Calculated properties

| Crystal | Space group | experimental value | Method | Remark | E<sub>form</sub> [eV per atom] |
|---|---|---|---|---|---|
| Ta2NbCN2 | P-6m2 | - | DFT-PBEsol | - | -1.0 |
| MoNi<sub>4</sub>Rh<sub>4</sub> | #139 | - | DFT-PBE | - | -0.1 |
| NaGe<sub>2</sub>N<sub>3</sub> | #36 | - | DFT (r2SCAN) | - | -0.3 |
| ScInN2 | P3m1 | - | DFT (r2SCAN) | doubtful: it includes the strain energy of another functional's geometry | -1.0 |
| Cu4CrTeBr6 | I-4m2 | - | r²SCAN+U | - | -0.4 |
| Ta<sub>2</sub>Ag | #164 | - | PET-OMat-S (machine-learned potential) | - | 0.4 |
| Rb3Na5Ti4O12 | P2 | - | r²SCAN+rVV10 | - | -2.7 |
| RbAgGe<sub>2</sub>S<sub>5</sub> | #17 | - | DFT (r2SCAN) | - | -0.6 |
| InGa<sub>3</sub>Se<sub>4</sub> | #6 | - | r²SCAN+rVV10 | - | -0.7 |
| LiBe(CO<sub>3</sub>)F | #173 | - | hybrid DFT (HSE06) | - | -2.3 |
| KNaB<sub>2</sub>O<sub>4</sub> | #146 | - | DFT (r2SCAN) | - | -2.4 |
| MoSb | P-6m2 | - | WC | - | 0.2 |
| AgCr<sub>3</sub>V<sub>2</sub>S<sub>8</sub> | #8 | - | DFT (r2SCAN) | - | -1.0 |
| Tl<sub>4</sub>ZrS<sub>4</sub> | #9 | - | DFT-PBE | - | -0.8 |
| NdAsTe | #62 | - | r²SCAN+rVV10 | - | -1.4 |
| Pd2SnTe3Se3 | R3 | - | r²SCAN+rVV10 | - | -0.3 |
| Na<sub>2</sub>(NO<sub>3</sub>)I | #155 | - | DFT (r2SCAN) | - | -1.1 |
| InTiSBr<sub>5</sub> | #4 | - | r²SCAN+rVV10 | - | -1.1 |
| CsUO<sub>3</sub>Cl | #11 | - | DFT (r2SCAN) | - | -2.9 |
| WTaC<sub>2</sub> | #25 | - | DFT-PBEsol | - | -0.2 |
| TiMo<sub>2</sub>AlC<sub>2</sub> MAX phase | - | - | DFT (r2SCAN) | - | -0.5 |
| NiCuAl | #156 | - | SevenNet-0 (machine-learned potential) | - | -0.2 |
| Na<sub>4</sub>Cu<sub>2</sub>S<sub>3</sub> | #12 | - | DFT (r2SCAN) | - | -0.9 |
| HfBeB | P63/mmc | - | DFT (r2SCAN) | - | -0.6 |
| RuWN | #129 | - | DFT-PBE | - | 0.0 |
| KPtSi | #62 | - | DFT-PBEsol | - | -0.4 |
| Mo₂SSeTe₂ | P3m1 | - | DFT (r2SCAN) | doubtful: it includes the strain energy of another functional's geometry | -0.6 |
| Pt<sub>2</sub>O<sub>3</sub>Cl<sub>2</sub> | #80 | - | DFT (r2SCAN) | - | -0.5 |
| TiFeAl | #40 | - | DFT (r2SCAN) | - | -0.3 |
| ZnAu<sub>2</sub>Br<sub>3</sub>Cl | #46 | - | r²SCAN+rVV10 | - | -0.5 |
| RuPd<sub>3</sub> | #221 | - | PET-OMAD-S (machine-learned potential) | - | 0.2 |
| gamma-LiFeO<sub>2</sub> | - | LiFeO2 (cubic, Fm-3m): formation enthalpy = -769 kJ/mol (298 K) | DFT-PBE | - | -1.6 |